Crystal; Symmetry; Case; Theory; Remark; Result
BaZn3S4; P2; -; r2SCAN; -; "density 3.90 g/cm³; energy above competing phases 133 meV/atom; cohesive energy 3.50 eV/atom"
amorphous Ga0.7Ti0.3O1.65 on GaN; -; -; r2SCAN with hybrid band edges; a learned potential made the glass; hole barrier 1.155 eV
M-type GdTaO4; C2/c; O migration by the vacancy mechanism, charge: -2, path: the easiest; r2SCAN on a learned potential's paths; -; migration barrier 0.64 eV
ordered W0.5Mo0.5S2; P-3m1; -; r2SCAN + spin-orbit coupling; The undoped crystal's own electrons and holes change the coefficient by 10 μV/K or more up to 10¹⁸ per cm³ at 900 K, and the second set's often at heavier doping and lower temperature too. Those values hang on the gap, and on giving electrons and holes the same relaxation time. r2SCAN usually makes a gap too narrow. HSE06 gives these bands a gap of 1.33 eV; "undoped Seebeck coefficient with scattering by density of states (600 K) 632 μV/K; undoped Seebeck coefficient with scattering by density of states (900 K) 459 μV/K"